Computed values

GaB5N3As3 (space group Cm) by DFT-PBEsol => unit cell volume 290.9 Å³, number of formula units Z 2
indium tellurate (space group P321) by DFT-r2SCAN => volume of the unit cell (Z = 3) 334.0 Å³
Hf3InN4 (space group Pm-3m) by MACE-MPA-0 (machine-learned potential) => volume of the conventional unit cell 95.58 Å³, number of atoms in the cell 8, volume per atom 11.95 Å³
Ta (space group Im-3m) by DFT-PBEsol => volume of the conventional unit cell 35.36 Å³, number of atoms in the cell 2
Mo3S3Br (space group R-3) by DFT-r2SCAN => unit-cell volume (hexagonal axes) 835.4 Å³, number of atoms in the cell 42, volume per atom 19.89 Å³
AuPd3 (space group Cmmm) by EAM (force field) => unit cell volume (8 atoms) 122.2 Å³
potassium hexafluoroaurate (space group R-3) by DFT-r2SCAN => conventional cell volume (hexagonal axes, 24 atoms) 350.4 Å³
La2O3 (space group R-3) by DFT-r2SCAN => volume of the unit cell (hexagonal axes, Z = 6) 566.5 Å³
AsSeS (space group C2/m) by r²SCAN+rVV10 => conventional cell volume 271.8 Å³, number of formula units Z 4
Hf2Al (space group P6_3/mmc) by DFT-PBEsol => unit cell volume (Z = 2) 115.8 Å³, volume per atom 19.30 Å³
MgZnO2 (space group R3m) by DFT (LDA) => cell volume V (hexagonal axes) 136.9 Å³, number of formula units Z 3
Nb8Rh (space group I4/mmm) by DFT-r2SCAN => cell volume 314.3 Å³, number of formula units Z 2, volume per atom 17.46 Å³
CaMnTiN3 (space group Pmmn) by DFT-r2SCAN => unit cell volume 277.2 Å³, number of atoms in the cell 24
Hg7Se4Te3 (space group R3m) by DFT-r2SCAN => unit-cell volume (hexagonal axes) 1075 Å³, number of atoms in the cell 42
BaLaAu2Sn2 (space group P-3m1) by SevenNet-0 (machine-learned potential) => unit cell volume (Z = 1) 176.5 Å³, volume per atom 29.41 Å³
LaGeN2F (space group Cmcm) by vdW-DF-C09 => unit cell volume 308.7 Å³, number of formula units Z 4
Al6Se7 (space group P2_1/m) by DFT-PBE => cell volume V 564.2 Å³, number of atoms in the cell 26
GeSnO4 (space group Pmmm) by rigid-ion Morse (force field) => cell volume V 128.3 Å³, number of formula units Z 2
ordered YTe0.5Se1.5 (space group P-4m2) by SevenNet-0 (machine-learned potential) => unit cell volume 150.1 Å³, number of atoms in the cell 6
TmHg (space group Pm-3m) by DFT-r2SCAN => unit cell volume (2 atoms) 48.18 Å³
AgCuTl2S4 (space group I-42m) by DFT-r2SCAN => cell volume V 382.8 Å³, number of atoms in the cell 16, volume per atom 23.92 Å³
CsCl-type MnZn by DFT-HSE06 => conventional cell volume 31.16 Å³, number of formula units Z 1, volume per atom 15.58 Å³
AlB2-type NbB2 (space group P6/mmm) by DFT-r2SCAN => unit-cell volume 27.69 Å³, number of atoms in the cell 3
SrCa2RhO5 (space group Immm) by DFT-r2SCAN => unit cell volume 239.2 Å³, number of formula units Z 2